Calculated properties

* K2GeClBr3 [#71]: BEEF-vdW cell volume 496.6 Å³, number of formula units Z 2
* 3R beta-CuCNS: r2SCAN meta-GGA volume of the conventional unit cell (hexagonal axes) 203.3 Å³, number of atoms in the cell 12, volume per atom 16.94 Å³
* Ta2VAlN2 [#129]: HSE03 volume of the conventional unit cell (Z = 2) 141.1 Å³, volume per atom 11.75 Å³
* K4Li2AlGaP4 [#23]: DFT (PBEsol) cell volume V 542.3 Å³, number of formula units Z 2
* TaON [#29]: HSE06 hybrid DFT unit-cell volume 124.0 Å³, number of formula units Z 4
* La2Ag2AlInGa4 [#25]: WC unit cell volume 210.4 Å³, number of atoms in the cell 10
* Ni3Pd [#187]: DFT (PBE) volume of the conventional unit cell (4 atoms) 48.96 Å³, volume per atom 12.24 Å³
* CuAu-ordered GaInSb2 [#115]: SevenNet-0 (machine-learned potential) conventional cell volume 133.1 Å³, number of formula units Z 1
* Na2CaAu3 [#164]: r2SCAN meta-GGA cell volume 132.1 Å³, number of formula units Z 1
* ilmenite-type NaBiO3: PW91 unit cell volume (hexagonal axes) 465.5 Å³, number of atoms in the cell 30
* Fe3Co3Pt [#107]: EAM (force field) (remark: doubtful: it relaxed to a cell whose proportions differ from the given one's by over 8%) conventional cell volume 160.2 Å³, number of atoms in the cell 14
* LiZrAu4 [F-43m]: MACE-MPA-0 (machine-learned potential) unit cell volume 460.8 Å³, number of formula units Z 4, volume per atom 19.20 Å³